First-principles data

Formula & Symmetry & Theory & Result \\
\hline
KO6Se2Y & Pnma & r²SCAN & unit cell volume 670.8 Å³; number of formula units Z 4; volume per atom 16.77 Å³ \\
Fe6Ni7Pt & P4/mmm & GGA-PBEsol & unit cell volume (14 atoms) 156.1 Å³; volume per atom 11.15 Å³ \\
Ge2Mo3SiTi3 & P-62m & r²SCAN & unit cell volume (9 atoms) 138.6 Å³; volume per atom 15.40 Å³ \\
BrF6Li & R-3 & GGA-PBEsol & unit cell volume (hexagonal axes) 363.6 Å³; number of formula units Z 3 \\
H3InO3 & R-3 & r²SCAN & unit cell volume (hexagonal axes) 759.4 Å³; number of formula units Z 12 \\
Fe2MnSb & Fm-3m & r²SCAN & unit cell volume 223.0 Å³; number of formula units Z 4 \\
BCuO2 & Cc & HSE & unit cell volume 205.4 Å³; number of formula units Z 4; volume per atom 12.84 Å³ \\
MgAgAs-type ErNiSb & - & PET-OMat-S (machine-learned potential) & unit cell volume (12 atoms) 251.1 Å³ \\